Simulation summary

| formula | symmetry | functional | result |
|---|---|---|---|
| MgSb2H2F14 | Pnma | r²SCAN | dNN(H–F) 0.96 Å; dNN(Sb–F) 1.85 Å; dNN(Mg–F) 1.96 Å |
| Sr2Pd4InSn | P-3m1 | r²SCAN | dNN(Pd–In) 2.71 Å; dNN(Pd–Sn) 2.71 Å; dNN(Sr–Pd) 3.11 Å |
| Ti2MgSe4 | C2/m | r²SCAN | dNN(Ti–Se) 2.55 Å; dNN(Mg–Se) 2.70 Å |
| Al8C3N4 | R-3m | r²SCAN | dNN(Al–N) 1.83 Å; dNN(Al–C) 1.89 Å |
| Al2Rh3V | P4/mmm | r²SCAN | dNN(Rh–Al) 2.55 Å; dNN(V–Rh) 2.68 Å |
| C18H15Cl3PSb | P-1 | r²SCAN+rVV10 | dNN(C–H) 1.08 Å; nearest-neighbour C–C distance 1.39 Å; dNN(C–P) 1.80 Å; dNN(Sb–Cl) 2.39 Å; dNN(H–Cl) 2.61 Å |
| C18H16N2O2S2 | P-1 | r²SCAN+rVV10 | dNN(C–H) 1.08 Å; dNN(C–N) 1.28 Å; dNN(C–O) 1.36 Å; nearest-neighbour C–C distance 1.38 Å; dNN(C–S) 1.78 Å |
| Al2Zn3Sr | Cmcm | r²SCAN | nearest-neighbour Zn–Zn distance 2.50 Å; dNN(Zn–Al) 2.56 Å; dNN(Sr–Zn) 3.29 Å |
| AuCaSrSi3 | Fmmm | r²SCAN | nearest-neighbour Si–Si distance 2.35 Å; dNN(Au–Si) 2.40 Å; dNN(Sr–Si) 3.26 Å; dNN(Ca–Au) 3.29 Å |
| EuK2P2S7 | C2 | r²SCAN+rVV10 | dNN(P–S) 2.00 Å; dNN(Eu–S) 2.89 Å; dNN(K–S) 3.16 Å |
| In2Mg5Ba | Immm | r²SCAN | dNN(Mg–In) 2.86 Å; dNN(Ba–In) 3.61 Å |
| YPt2O4 | I41/a | r²SCAN | dNN(Pt–O) 2.01 Å; dNN(Y–O) 2.31 Å |